Computed values

Task: estimate the r2SCAN+rVV10 result for Sb-121 Moessbauer spectrometry of cubic K3SbSe3 (space group P213, no. 198).
Answer: isomer shift (IS) at the Sb site relative to InSb -2.86 mm/s, Sb Mössbauer quadrupole coupling constant e²qQ 10.20 mm/s, zz component of the Sb electric-field-gradient tensor in its principal axis system -23.3 ×10²¹ V/m² and electric field gradient asymmetry η at the antimony nucleus 0.00

Q: What does r2SCAN give for the 121Sb Mössbauer spectrum of SbP4O12 (space group C2/c)?
A: The isomer shift (IS) at the Sb site relative to InSb is -3.58 mm/s, the Sb Mössbauer quadrupole coupling constant e²qQ is -1.12 mm/s, the zz component of the Sb electric-field-gradient tensor in its principal axis system is 2.55 ×10²¹ V/m² and the electric field gradient asymmetry η at the antimony nucleus is 0.89.

Q: What does r2SCAN give for the 121Sb Mössbauer spectrum of Mo5Sb4 (space group I4/m)?
A: The isomer shift (IS) at the Sb site relative to InSb is 0.83 mm/s, the Sb Mössbauer quadrupole coupling constant e²qQ is 8.47 mm/s, the zz component of the Sb electric-field-gradient tensor in its principal axis system is -19.3 ×10²¹ V/m² and the electric field gradient asymmetry η at the antimony nucleus is 0.35.

Q: What does r2SCAN+rVV10 give for Sb-121 Moessbauer spectrometry of orthorhombic La3RuSb (space group Pnma, no. 62)?
A: The isomer shift (IS) at the Sb site relative to InSb is 1.33 mm/s, the Sb Mössbauer quadrupole coupling constant e²qQ is 0.58 mm/s, the zz component of the Sb electric-field-gradient tensor in its principal axis system is -1.33 ×10²¹ V/m² and the electric field gradient asymmetry η at the antimony nucleus is 0.38.

Q: What does r2SCAN+rVV10 give for the 121Sb Mössbauer spectrum of La2Y2CSb2 (space group I4/mmm)?
A: The isomer shift (IS) at the Sb site relative to InSb is 1.62 mm/s, the Sb Mössbauer quadrupole coupling constant e²qQ is 0.97 mm/s, the zz component of the Sb electric-field-gradient tensor in its principal axis system is -2.20 ×10²¹ V/m² and the electric field gradient asymmetry η at the antimony nucleus is 0.00.

Task: estimate the r2SCAN result for Sb-121 Moessbauer spectrometry of tetragonal GaHf2Ni2Sb (space group I-42d, no. 122).
Answer: isomer shift (IS) at the Sb site relative to InSb 2.93 mm/s, Sb Mössbauer quadrupole coupling constant e²qQ -1.40 mm/s, zz component of the Sb electric-field-gradient tensor in its principal axis system 3.20 ×10²¹ V/m² and electric field gradient asymmetry η at the antimony nucleus 0.00

Q: What does r2SCAN give for Sb-121 Moessbauer spectrometry of ilmenite NaO3Sb (space group R-3, no. 148)?
A: The isomer shift (IS) at the Sb site relative to InSb is 7.83 mm/s, the Sb Mössbauer quadrupole coupling constant e²qQ is -1.48 mm/s, the zz component of the Sb electric-field-gradient tensor in its principal axis system is 3.37 ×10²¹ V/m² and the electric field gradient asymmetry η at the antimony nucleus is 0.00.